Formula, Symmetry, Method, Result, measured
Hf4ZrC5, I4/m, r²SCAN, shear modulus 189 GPa; Young's modulus 451 GPa; Poisson ratio 0.19; density 11.4 g/cm³; hydrostatic bulk modulus 243 GPa; universal anisotropy index 0.01, -
tetragonal V₄Mo₃Sn, "P4/mmm, no. 123", r²SCAN, shear modulus 83.9 GPa; Young's modulus 222 GPa; Poisson ratio 0.33; density 8.46 g/cm³; hydrostatic bulk modulus 212 GPa; universal anisotropy index 0.10, -
triclinic Ca₅Co₃Si₄O₁₆, "P1̄, no. 2", r2SCAN+U, shear modulus 51.5 GPa; Young's modulus 134 GPa; Poisson ratio 0.30; density 3.51 g/cm³; hydrostatic bulk modulus 110 GPa; universal anisotropy index 0.20, -
rhombohedral KPbBiTeO₆, "R3̄, no. 148", r²SCAN, shear modulus 18 GPa; Young's modulus 48 GPa, -
orthorhombic Ca₅MgAu₆, "Immm, no. 71", r²SCAN, shear modulus 17.6 GPa; Young's modulus 48.0 GPa; Poisson ratio 0.36; density 8.65 g/cm³; hydrostatic bulk modulus 58.1 GPa; universal anisotropy index 0.36, -
orthorhombic TaNi₂Pt, "Pmn2₁, no. 31", r²SCAN, shear modulus 92 GPa; Young's modulus 247 GPa, -
monoclinic Fe₆O₇, "P2₁/c, no. 14", r2SCAN+U, shear modulus 37 GPa; Young's modulus 102 GPa, -
tetragonal PtTi₁₅O₃₂, "P4̄m2, no. 115", r²SCAN, shear modulus 62 GPa; Young's modulus 169 GPa, -
hexagonal Cs₃Cr₂I₉, "P6₃/mmc, no. 194", r2SCAN+U+rVV10, shear modulus 7.1 GPa; Young's modulus 18.1 GPa; Poisson ratio 0.28; density 4.86 g/cm³; hydrostatic bulk modulus 13.6 GPa; universal anisotropy index 0.73, -
Ca2MgZn4Al3, P-4m2, r²SCAN, shear modulus 25.9 GPa; Young's modulus 67.7 GPa; Poisson ratio 0.30; density 3.70 g/cm³; hydrostatic bulk modulus 57.6 GPa; universal anisotropy index 0.39, -
triclinic CsS₃, "P1̄, no. 2", r2SCAN+rVV10, shear modulus 8.6 GPa; Young's modulus 21.8 GPa; Poisson ratio 0.27; density 3.15 g/cm³; hydrostatic bulk modulus 15.2 GPa; universal anisotropy index 0.91, density = 3.076 g/cm³ (triclinic)
triclinic C₃₂H₃₂N₂O₂, "P1̄, no. 2", r2SCAN+rVV10, shear modulus 5.5 GPa; Young's modulus 14.5 GPa; Poisson ratio 0.33; density 1.30 g/cm³; hydrostatic bulk modulus 10.9 GPa; universal anisotropy index 22, -
orthorhombic Ta₃FeB₇, "Cmcm, no. 63", r²SCAN, shear modulus 216 GPa; Young's modulus 526 GPa; Poisson ratio 0.22; density 11.4 g/cm³; hydrostatic bulk modulus 314 GPa; universal anisotropy index 0.01, -
cubic Cs₃BiSe₃, "P2₁3, no. 198", r2SCAN+rVV10, shear modulus 5.9 GPa; Young's modulus 15.3 GPa; Poisson ratio 0.29; density 4.79 g/cm³; hydrostatic bulk modulus 12.2 GPa; universal anisotropy index 0.16, -
orthorhombic HoSeF, "Pnma, no. 62", r²SCAN, shear modulus 31.3 GPa; Young's modulus 83.5 GPa; Poisson ratio 0.33; density 6.93 g/cm³; hydrostatic bulk modulus 82.8 GPa; universal anisotropy index 0.88, -
monoclinic La₂PdGe, "P2₁/m, no. 11", r²SCAN, shear modulus 23.7 GPa; Young's modulus 63.3 GPa; Poisson ratio 0.34; density 7.02 g/cm³; hydrostatic bulk modulus 62.9 GPa; universal anisotropy index 0.66, -